Computed values

Q: What does PBEsol give for cubic FeLaO3 (Pm-3m)?
A: The unit cell volume is 55.19 Å³ and the number of formula units Z is 1.